DFT (PBEsol) gives HfV2N3 in I4/mmm a unit cell volume of 116.1 Å³ and a number of formula units Z of 2. DFT (r2SCAN) predicts that monoclinic Sr2LuPaO6 in P2_1/c has a unit cell volume of 299.6 Å³, a number of atoms in the cell of 20 and a volume per atom of 14.98 Å³. PET-OMAD-S (machine-learned potential) gives orthorhombic AgAuSe in Fddd a unit cell volume (48 atoms) of 1053 Å³. Stillinger-Weber (force field) gives monoclinic Cd2Hg6SSeTe6 in Pm a unit cell volume of 508.2 Å³, a number of formula units Z of 1 and a volume per atom of 31.76 Å³.